| Crystal | Space group | Method | Total magnetic moment per atom [Bohr magnetons per atom] |
|---|---|---|---|
| Si2H6ClF | Pc | r2SCAN+rVV10 | 0.00 |
| Mo3Tc4Zr | Im-3m, cubic | PBEsol | 0.00 |
| Cl3O10P5 | R3, rhombohedral | r2SCAN+D4 | 0.00 |
| LaCo5P3 | Cmcm | r2SCAN | 0.36 |
| AcGaO6Te | P312, trigonal | r2SCAN | 0.00 |
| BaBiS2F | P21/m | r2SCAN+rVV10 | 0.00 |
| Heusler Pd2SnTi | Fm-3m, cubic | r2SCAN | 0.00 |
| NaI | P63/mmc | r2SCAN+rVV10 | 0.00 |
| Ba2Pd2Pb | Fdd2 | r2SCAN | 0.00 |
| RbCaHfF7 | Cmcm | r2SCAN | 0.00 |
| MnCu2P2 | P-4m2 | PBE | 0.00 |
| trigonal F6Li2Zr | - | r2SCAN0 | 0.00 |